At the r²SCAN level, tetragonal Pd<sub>2</sub>AgZn<sub>5</sub> in I4/mmm shows a plasma frequency of 8.08 eV, an RMS Fermi velocity of 11.3 ×10⁵ m/s, a figure of merit ρ<sub>0λ</sub> of 8.72 ×10⁻¹⁶ Ω m², an ω<sub>p</sub>,min of 7.98 eV, a maximum plasma frequency of 8.13 eV and a resistivity–mean free path product along the best axis of 8.49 ×10⁻¹⁶ Ω m².

According to r²SCAN shifted to the HSE06 gap, rhombohedral BiAlF<sub>6</sub> in R-3 has a RI (long-wavelength limit) of 1.57, a clamped-ion dielectric permittivity ε(∞) of 2.46, a refractive index at 589 nm of 1.59, a zero-frequency electronic birefringence Δn(0) of 0.000, a refractive-index anisotropy at 589 nm of 0.000 and an Abbe number V<sub>d</sub> of 51.

At the r²SCAN+rVV10 with HSE06 band edges level, P63/mmc Re(0001) on I4/mmm Ca4Bi2O(001) (remark: this method failed a lab check: a barrier's change between two metals on one substrate) shows a φ<sub>Bn</sub> of 0.250 eV and a φ<sub>Bp</sub> of 0.673 eV.

At the r²SCAN level, tetragonal CaPdF<sub>4</sub> in I4/mcm shows an electron density-of-states effective mass of 3.9 m0, a conduction band effective density of states N<sub>c</sub> at 300 K of 1.9e+20 per cm³, a spacing of the two lowest CBs of 0.24 eV, a hole effective mass of 13 m0, a density of states effective mass of holes of 15 m0 and a valence band effective density of states N<sub>v</sub> at 300 K of 1.4e+21 per cm³.

According to r²SCAN+U, Co6OF11 in C2 has a μ_0M_s of 0.057 T.

At the r²SCAN level, La2Cu4InSn3 in P-4m2 shows a number of 5s electrons per indium atom in filled states of 1.2, a band center ε_5s − E<sub>F</sub> of occupied In states of -5.76 eV, a number of 5p electrons per indium atom in filled states of 2.3, a band center ε_5p − E<sub>F</sub> of occupied In states of -3.00 eV, a number of 5s electrons per tin atom in filled states of 1.4 and a band center ε_5s − E<sub>F</sub> of occupied Sn states of -7.68 eV.

At the PBEsol+DMFT level, tetragonal MnCo<sub>2</sub>InN in P4/mmm (+1.6% [001] uniaxial strain) shows a highest long-lived on-site d-electron moment in the paramagnetic (PM) phase of 2.786 μB and a maximum equal-time d-shell moment of 3.117 μB.

At the r²SCAN level, tetragonal Cs<sub>4</sub>UO<sub>5</sub> in I4/m shows a heat of formation of -2.33 eV/atom.

At the r²SCAN level, orthorhombic ordered LaGe<sub>0.5</sub>Si<sub>0.5</sub> in Amm2 shows a (ρλ)_max (worst transport axis) of 57.8 ×10⁻¹⁶ Ω m².

According to r²SCAN+U, trigonal K<sub>3</sub>Mg<sub>2</sub>CoF<sub>9</sub> in P-3m1 has a magnitude of the Co quadrupole coupling constant of 98.7 MHz and a highest-frequency Co NQR line of 21.2 MHz.

At the r²SCAN level, hexagonal AgCuAl<sub>2</sub>O<sub>4</sub> in P-6m2 shows a basal-plane hole effective mass of 2.3 m0.

According to HSE, Li2AgPO4 in I-42m has a calculated min. direct gap of 5.153 eV.